Computed values

r²SCAN gives RuSbS (P21/c) (at 300 K) a lattice thermal conductivity along the a axis within a single 100 nm grain of 9.3 W/m·K, a grain-interior phonon thermal conductivity parallel to b at 100 nm grain size of 8.9 W/m·K and a κL along c in a single 100 nm grain of 9.1 W/m·K. r²SCAN predicts that CsNa2Be6(BO3)5 (C2) (T/K = 300) has a lattice thermal conductivity along the a axis within a single 100 nm grain of 1.4 W/m·K and a κL along c in a single 100 nm grain of 1.7 W/m·K. r²SCAN gives Sr3Ga3N5 (P-1) (at 300 K) a lattice thermal conductivity along the a axis within a single 100 nm grain of 2.3 W/m·K, a grain-interior phonon thermal conductivity parallel to b at 100 nm grain size of 2.1 W/m·K and a κL along c in a single 100 nm grain of 2.5 W/m·K. r2SCAN+rVV10 gives Sc4GeTe4 (C2/m) (T/K = 600) a lattice thermal conductivity along the a axis within a single 100 nm grain of 1.5 W/m·K, a grain-interior phonon thermal conductivity parallel to b at 100 nm grain size of 2.4 W/m·K and a κL along c in a single 100 nm grain of 1.4 W/m·K. r2SCAN+rVV10 gives RbTbCdTe3 (Cmcm) (T/K = 300) a lattice thermal conductivity along the a axis within a single 100 nm grain of 1.3 W/m·K, a grain-interior phonon thermal conductivity parallel to b at 100 nm grain size of 0.31 W/m·K and a κL along c in a single 100 nm grain of 0.84 W/m·K. r²SCAN gives TlCr3S5 (C2/m) (T/K = 300) a lattice thermal conductivity along the a axis within a single 100 nm grain of 0.97 W/m·K, a grain-interior phonon thermal conductivity parallel to b at 100 nm grain size of 5.6 W/m·K and a κL along c in a single 100 nm grain of 1.6 W/m·K. r²SCAN predicts that LaNbO4 (P2/c) (T/K = 300) has a lattice thermal conductivity along the a axis within a single 100 nm grain of 3.7 W/m·K, a grain-interior phonon thermal conductivity parallel to b at 100 nm grain size of 3.1 W/m·K and a κL along c in a single 100 nm grain of 4.2 W/m·K. r2SCAN+rVV10 gives K4BeAs2 (R-3m) (at 300 K) a lattice thermal conductivity along the a axis within a single 100 nm grain of 1.2 W/m·K, a grain-interior phonon thermal conductivity parallel to b at 100 nm grain size of 1.2 W/m·K and a κL along c in a single 100 nm grain of 0.96 W/m·K. r²SCAN gives Mg2MnIn3S8 (C2/m) (at 300 K) a lattice thermal conductivity along the a axis within a single 100 nm grain of 2.1 W/m·K, a grain-interior phonon thermal conductivity parallel to b at 100 nm grain size of 2.7 W/m·K and a κL along c in a single 100 nm grain of 2.3 W/m·K. r2SCAN+rVV10 predicts that olivine-type Mn2SnSe4 (T/K = 300) has a lattice thermal conductivity along the a axis within a single 100 nm grain of 0.71 W/m·K, a grain-interior phonon thermal conductivity parallel to b at 100 nm grain size of 1.0 W/m·K and a κL along c in a single 100 nm grain of 1.1 W/m·K. r²SCAN predicts that Th2N2S (P-3m1) (T/K = 600) has a lattice thermal conductivity along the a axis within a single 100 nm grain of 6.5 W/m·K, a grain-interior phonon thermal conductivity parallel to b at 100 nm grain size of 6.5 W/m·K and a κL along c in a single 100 nm grain of 2.4 W/m·K. r2SCAN+rVV10 gives Cu2MgSiTe3S (Cm) (T/K = 600) a lattice thermal conductivity along the a axis within a single 100 nm grain of 1.6 W/m·K, a grain-interior phonon thermal conductivity parallel to b at 100 nm grain size of 1.3 W/m·K and a κL along c in a single 100 nm grain of 1.3 W/m·K.